Calculated properties

## NiAs-type scandium monotelluride, +1.2% uniaxial strain along [0001]
DFT-PBEsol results
minimum optical phonon frequency ω_min at the Γ point (imaginary modes negative): 118.4 cm⁻¹
phonon contribution to the basal-plane electrical resistivity at 300 K: 56.82 uOhm cm
ρph(300 K) along c: 38.49 uOhm cm
electron-phonon coupling parameter: 0.391
conduction-electron mean free path at 300 K: 3.873 nm

## NaCl-type lanthanum monosulphide, +3% biaxial strain in the (001) plane
PET-MAD-S 1.6 (machine-learned potential) results
ΔE vs. the undeformed cell: 27.01 meV/atom
mean in-plane stress (negative in compression): 5.138 GPa

## PdNi3In2 (space group P-6m2)
DFT-PBE results
remark: doubtful: it includes the strain energy of another functional's geometry
enthalpy of formation: -0.07 eV per atom

## Ge impurity in strained Si(001) under Te (ε = +1%, Δμ_Te = −0.3 eV)
DFT-r2SCAN results
surface energy γ: 0.362 J m⁻²
distance from a phase boundary: 1 eV
ΔE_seg: -0.00351 eV

## rhombohedral NaScS₂ (space group R-3m, rhombohedral)
DFT-r2SCAN results
density ρ: 2.73 g/cm^3
formation energy ΔEcp relative to the most competing phases: -168 meV/atom
atomisation energy per atom: 4.77 eV per atom

## Li2CuSb (space group P63/mmc)
optB88-vdW results
theoretical VBM–CBM gap: 0.00 eV

## δ′-NbN (space group P63/mmc), +2% biaxial strain in the (0001) plane
PET-MAD-S 1.6 (machine-learned potential) results
minimum optical phonon frequency ω_min at the Γ point (imaginary modes negative): 157.3 cm⁻¹

## trigonal NaLi₂YP₂ (space group P-3m1, trigonal)
DFT-PBEsol results
density ρ: 3.02 g/cm^3